Formula; Case; Theory; Remark; Result
Al25Hf12.5O62.5 glass; substitutional vanadium impurity at the Hf site, mean over sites; HSE06; "this method missed its lab check; a learned potential made the glass"; "vertical trap level above the valence band edge for q = -1 → 0 1.40 eV; energy separation from the vertical -1 → 0 level up to the conduction band edge 4.33 eV; vertical trap level above the valence band edge for q = -2 → -1 3.34 eV; energy separation from the vertical -2 → -1 level up to the conduction band edge 2.39 eV"
amorphous HfSiO4; Y on Hf's site, mean over sites; HSE06; "this method missed its lab check; a learned potential made the glass; only 3 of 6 sites gave a value"; "vertical trap level above the valence band edge for q = 0 → -1 3.23 eV; energy separation from the vertical 0 → -1 level up to the conduction band edge 2.74 eV; vertical trap level above the valence band edge for q = -1 → 0 0.09 eV; energy separation from the vertical -1 → 0 level up to the conduction band edge 5.88 eV"